Simulation summary

| Crystal | Symmetry | Functional | Result |
|---|---|---|---|
| Mg2RuB6 | No. 55 | r2SCAN | average Bader charge of Mg 1.70 e; average Bader charge of Ru -0.06 e; average Bader charge of B -0.56 e |
| BiSn4Se5 | I4 | r2SCAN+rVV10 | average Bader charge of Bi 0.85 e; average Bader charge of Sn 0.88 e; average Bader charge of Se -0.88 e |
| HoNiGa4 | No. 63 | r2SCAN | average Bader charge of Ho 1.53 e; average Bader charge of Ni -0.76 e; average Bader charge of Ga -0.19 e |
| Y2Fe5Si4 | No. 69 | r2SCAN | average Bader charge of Y 1.71 e; average Bader charge of Fe -0.31 e; average Bader charge of Si -0.47 e |
| TiNi12Si3 | No. 123 | r2SCAN | average Bader charge of Ti 1.45 e; average Bader charge of Ni -0.23 e; average Bader charge of Si 0.44 e |
| EuAu2Cl8 | No. 97 | r2SCAN+rVV10 | average Bader charge of Eu 1.81 e; average Bader charge of Au 0.84 e; average Bader charge of Cl -0.44 e |
| CuTa2Se5 | No. 63 | r2SCAN+rVV10 | average Bader charge of Cu 0.25 e; average Bader charge of Ta 1.80 e; average Bader charge of Se -0.77 e |
| BaSrCu2P2 | P-3m1 | r2SCAN | average Bader charge of Ba 1.29 e; average Bader charge of Sr 1.42 e; average Bader charge of Cu -0.04 e; average Bader charge of P -1.32 e |